According to DFT-LDA, AlGaP2 (P-4m2) has a unit cell volume of 80.14 Å³, a number of formula units Z of 1 and a volume per atom of 20.03 Å³. According to DFT (PBEsol), rhombohedral KRhF6 (R-3, rhombohedral) (remark: doubtful: two programs disagree under PBEsol) has a unit-cell volume (hexagonal axes, Z = 3) of 461.5 Å³. At the PET-OMat-S (machine-learned potential) level, tetragonal NiMo2 (I4/mmm, tetragonal) shows a unit cell volume of 85.57 Å³, a number of atoms in the cell of 6 and a volume per atom of 14.26 Å³. According to r2SCAN meta-GGA, tetragonal Nb2W (I4/mmm, tetragonal) has a cell volume of 103.2 Å³ and a number of formula units Z of 2. According to DFT (PBEsol), monoclinic CuTi2Sb2P (Cm, monoclinic) has a conventional cell volume (Z = 4) of 418.9 Å³. According to SevenNet-l3i5 (machine-learned potential), tetragonal Ba3ScAlO6 (I4mm, tetragonal) has a unit cell volume of 360.0 Å³ and a number of formula units Z of 2. According to HSE06 hybrid DFT, monoclinic ZnAs2 (P2_1/c, monoclinic) has a volume of the unit cell (Z = 8) of 567.6 Å³. According to DFT (PBE), trigonal Ga2NAs (P3m1, trigonal) has a unit cell volume (Z = 1) of 69.58 Å³. According to r2SCAN meta-GGA, Co3Si (Cmcm) has a unit cell volume of 167.8 Å³ and a number of formula units Z of 4. According to vdW-DF2, NaCl-type SnS has a cell volume V (8 atoms) of 221.6 Å³. At the r2SCAN meta-GGA level, orthorhombic KTlI2 (Cmm2, orthorhombic) shows a volume of the conventional unit cell of 2109 Å³ and a number of formula units Z of 10. At the r2SCAN meta-GGA level, tetragonal Ba3Er2O5Br2 (I4/mmm, tetragonal) shows a cell volume of 499.7 Å³ and a number of atoms in the cell of 24.